{"compound": "orthorhombic AsO2", "space_group": "Pnma, orthorhombic", "method": "r²SCAN+rVV10", "remark": "without LO-TO splitting", "highest phonon wavenumber at q = 0 (without LO–TO splitting) [cm⁻¹]": 959}
{"compound": "hexagonal ScGaO3", "space_group": "P63cm, hexagonal", "method": "r²SCAN+rVV10", "shear modulus [GPa]": 93, "Young's modulus E [GPa]": 241}